Calculated properties

Task: estimate the r²SCAN, fully quasi-harmonic result for BiIO2Pb in Cmcm, #63.
Answer: mean linear thermal expansion coefficient at room temperature within the full quasi-harmonic approximation (r2SCAN) 22.8 ppm/K

Task: estimate the r2SCAN result for SrPt3Al2 in P6/mmm.
Answer: mean linear thermal expansion coefficient at room temperature within the full quasi-harmonic approximation (r2SCAN) 10.8 ppm/K and proportion of the positive part of the thermal expansion coefficient α at room temperature cancelled by phonons with Grüneisen parameter γ < 0, from the r2SCAN functional 0.0 %

Q: What does r2SCAN give for DyGa2Pt3 in P63/mmc, #194?
A: The mean linear thermal expansion coefficient at room temperature within the full quasi-harmonic approximation (r2SCAN) is 12.4 ppm/K and the proportion of the positive part of the thermal expansion coefficient α at room temperature cancelled by phonons with Grüneisen parameter γ < 0, from the r2SCAN functional is 0.0 %.

Q: What does r2SCAN give for BaHo2O4 in Pnma?
A: The mean linear thermal expansion coefficient at room temperature within the full quasi-harmonic approximation (r2SCAN) is 9.7 ppm/K and the proportion of the positive part of the thermal expansion coefficient α at room temperature cancelled by phonons with Grüneisen parameter γ < 0, from the r2SCAN functional is 0.0 %.

Task: estimate the r²SCAN, fully quasi-harmonic result for BNTi2 in Cmcm, #63.
Answer: mean linear thermal expansion coefficient at room temperature within the full quasi-harmonic approximation (r2SCAN) 6.2 ppm/K

Q: What does r²SCAN, fully quasi-harmonic give for marcasite-type RuSb2?
A: The mean linear thermal expansion coefficient at room temperature within the full quasi-harmonic approximation (r2SCAN) is 7.5 ppm/K.

Q: What does r²SCAN, fully quasi-harmonic give for B2C2La in P4/mbm, #127?
A: The mean linear thermal expansion coefficient at room temperature within the full quasi-harmonic approximation (r2SCAN) is 5.3 ppm/K.

Task: estimate the r2SCAN result for Ca4O9U2 in Cc, #9.
Answer: mean linear thermal expansion coefficient at room temperature within the full quasi-harmonic approximation (r2SCAN) 7.3 ppm/K and fraction of the positive thermal expansion cancelled by negative-Grüneisen phonons at room temperature (r2SCAN) 1 %